Computed values

| crystal | space group | method | remark | result |
|---|---|---|---|---|
| hexagonal Al1 La5 | No. 189 | r²SCAN | the magnetic order is undecided | total spin moment per formula unit 0.00 μB |
| ilmenite NiTiO3 | R-3 | vdW-DF2 | other calculations of this phase find no net moment | magnetic moment 2.0 μB per formula unit |
| monoclinic La1 O4 Y1 | No. 8 | r²SCAN | - | net moment 0.00 μB/formula unit |
| Heusler MnNi2Si | - | r²SCAN | - | magnetic moment per formula unit 4.2 μB |